DFT results

L12 GaPu₃
functional: r²SCAN
plasma frequency ωp: 3.02 eV
rms band velocity at the Fermi level: 3.78 ×10⁵ m/s
electrical resistivity times electron MFP: 22.5 ×10⁻¹⁶ Ω m²
transport spin polarization: -33 %

tetragonal In₃PdSc₁₂ (space group P4/mmm, #123)
functional: r²SCAN
plasma frequency ωp: 1.88 eV
rms band velocity at the Fermi level: 1.95 ×10⁵ m/s
electrical resistivity times electron MFP: 30.4 ×10⁻¹⁶ Ω m²
smallest principal plasma frequency: 1.75 eV
ωp,max: 2.11 eV
ρ × λ (best axis): 26.8 ×10⁻¹⁶ Ω m²

cubic Zn₁₃Na (space group Fm-3c, #226)
functional: r²SCAN
plasma frequency ωp: 3.82 eV
rms band velocity at the Fermi level: 9.13 ×10⁵ m/s
electrical resistivity times electron MFP: 31.2 ×10⁻¹⁶ Ω m²

monoclinic Pt₄Hf₃Sc (space group Pm, #6)
functional: r²SCAN
plasma frequency ωp: 3.26 eV
rms band velocity at the Fermi level: 3.18 ×10⁵ m/s
electrical resistivity times electron MFP: 16.3 ×10⁻¹⁶ Ω m²
smallest principal plasma frequency: 3.13 eV
ωp,max: 3.47 eV
ρ × λ (best axis): 14.7 ×10⁻¹⁶ Ω m²

La2Ni3IrGe4 (space group P-4m2)
functional: r²SCAN
plasma frequency ωp: 3.81 eV
rms band velocity at the Fermi level: 4.36 ×10⁵ m/s
electrical resistivity times electron MFP: 15.6 ×10⁻¹⁶ Ω m²
smallest principal plasma frequency: 2.21 eV
ωp,max: 4.40 eV
ρ × λ (best axis): 11.9 ×10⁻¹⁶ Ω m²

monoclinic NiCl₆F₂ (space group C2/m, #12)
functional: r2SCAN+U+rVV10
plasma frequency ωp: 3.19 eV
rms band velocity at the Fermi level: 5.22 ×10⁵ m/s
electrical resistivity times electron MFP: 26.3 ×10⁻¹⁶ Ω m²
smallest principal plasma frequency: 0.19 eV
ωp,max: 5.47 eV
ρ × λ (best axis): 8.95 ×10⁻¹⁶ Ω m²

orthorhombic BiBa₂Sb₂ (space group Immm, #71)
functional: r2SCAN+rVV10
plasma frequency ωp: 3.70 eV
rms band velocity at the Fermi level: 6.71 ×10⁵ m/s
electrical resistivity times electron MFP: 27.4 ×10⁻¹⁶ Ω m²
smallest principal plasma frequency: 0.92 eV
ωp,max: 5.66 eV
ρ × λ (best axis): 12.8 ×10⁻¹⁶ Ω m²

monoclinic Sn₄IrRh₂ (space group C2/m, #12)
functional: r²SCAN
plasma frequency ωp: 4.18 eV
rms band velocity at the Fermi level: 5.99 ×10⁵ m/s
electrical resistivity times electron MFP: 17.8 ×10⁻¹⁶ Ω m²
smallest principal plasma frequency: 2.57 eV
ωp,max: 5.73 eV
ρ × λ (best axis): 10.2 ×10⁻¹⁶ Ω m²